DFT results

We ran hybrid DFT (HSE06) on MgSnSb2 (I-42d) and found that its unit cell volume (Z = 4) is 554.2 Å³.
When monoclinic HfLiAu$_3$Hg (Cm, #8) is calculated with hybrid DFT (HSE06), the volume of the conventional unit cell is 219.2 Å³ and the number of atoms in the cell is 12.
When orthorhombic HfZrAu$_6$ (Pmm2, #25) is calculated with revTPSS, the unit cell volume is 141.3 Å³ and the number of formula units Z is 1.
When monoclinic Fe$_3$Al$_8$ (C2/c, #15) is calculated with DFT (r2SCAN), the conventional cell volume (44 atoms) is 596.2 Å³.